DFT results

According to DD-RSH-CAM, a vacancy on the O sublattice in BaSrTi2O6 (I4mm) (at (0, 0.5, 0.01) on the 4b Wyckoff position) (remark: further charges may be stable; By its imaginary polar vibration the perfect crystal would distort at 0 K, and these numbers are for the undistorted form) has a zero-phonon transition energy for hole capture by the q = +1 defect of 3.56 eV, a dFC (hole capture, initial charge state +1) of 1.03 eV, a mean phonon energy Eph for capture of a hole by the +1 charge state of 95 meV and a Huang–Rhys factor (lower bound) for hole capture in the +1 charge state of 10.9. At the r2SCAN+rVV10 with HSE06 band edges level, a Nb antisite on the Cu site in KCu2NbSe4 (Ama2) (at (0.25, 0.39, 0.25) on the 4b Wyckoff position) shows a ZPL energy for electron capture by the +1 charge state of 1.26 eV, a dFC (electron capture, initial charge state +1) of 0.15 eV, an emission peak energy for radiative electron capture in charge state +1 of 1.11 eV and a PL FWHM (300 K, electron capture, initial charge +1) of 0.20 eV. At the r2SCAN+rVV10 with HSE06 band edges level, F on S's site in Rb2AgNbS4 (Fddd) shows a zero-phonon transition energy for hole capture by the q = 0 defect of 1.77 eV, a dFC (hole capture, initial charge state 0) of 0.61 eV, a mean phonon energy Eph for capture of a hole by the 0 charge state of 31 meV, a Huang–Rhys factor (lower bound) for hole capture in the 0 charge state of 19.9, a crossing-point barrier for nonradiative multiphonon hole capture by the center in charge state 0 of 0.55 eV and a free-to-bound emission peak (radiative hole capture, initial q = 0) of 1.16 eV. At the r2SCAN with HSE06 band edges level, N replacing O in K3Cd2SbO6 (C2/m) (Wyckoff position 4i (0.27, 0, 0.69)) shows a zero-phonon transition energy for hole capture by the q = -1 defect of 2.10 eV, a dFC (hole capture, initial charge state -1) of 0.80 eV, a mean phonon energy Eph for capture of a hole by the -1 charge state of 44 meV, a Huang–Rhys factor (lower bound) for hole capture in the -1 charge state of 18.1, a crossing-point barrier for nonradiative multiphonon hole capture by the center in charge state -1 of 0.53 eV and a free-to-bound emission peak (radiative hole capture, initial q = -1) of 1.31 eV. At the r2SCAN with HSE06 band edges level, a vanadium antisite on the Ga site in GaVO4 (C2/m) shows a zero-phonon transition energy for hole capture by the q = +1 defect of 2.34 eV, a dFC (hole capture, initial charge state +1) of 0.58 eV, a mean phonon energy Eph for capture of a hole by the +1 charge state of 85 meV, a Huang–Rhys factor (lower bound) for hole capture in the +1 charge state of 6.8, a crossing-point barrier for nonradiative multiphonon hole capture by the center in charge state +1 of 1.34 eV and a free-to-bound emission peak (radiative hole capture, initial q = +1) of 1.76 eV. According to r2SCAN+rVV10 with HSE06 band edges, Al on Ti's site in Ba2TiS4 (P21/m) has a ZPL energy for electron capture by the 0 charge state of 2.15 eV, a dFC (electron capture, initial charge state 0) of 0.73 eV, a mean phonon energy ħω for electron capture at q = 0 of 32 meV, a lower limit of the Huang-Rhys parameter for electron capture at q = 0 of 23.0, a classical activation energy for non-radiative electron capture by a centre of charge 0 of 0.69 eV and an emission peak energy for radiative electron capture in charge state 0 of 1.42 eV. At the DD-RSH-CAM level, Ru replacing C in 4H-SiC (at (0, 0, 0.19), Wyckoff 2a) shows a ZPL energy for electron capture by the +1 charge state of 2.33 eV and a PL FWHM (300 K, electron capture, initial charge +1) of 0.59 eV. According to r2SCAN with HSE06 band edges, C on N's site in antiperovskite Ca3BiN (Pm-3m) has a zero-phonon transition energy for hole capture by the q = -1 defect of 0.56 eV, a dFC (hole capture, initial charge state -1) of 0.26 eV, a mean phonon energy Eph for capture of a hole by the -1 charge state of 37 meV, a Huang–Rhys factor (lower bound) for hole capture in the -1 charge state of 6.9, a crossing-point barrier for nonradiative multiphonon hole capture by the center in charge state -1 of 0.09 eV and a free-to-bound emission peak (radiative hole capture, initial q = -1) of 0.31 eV.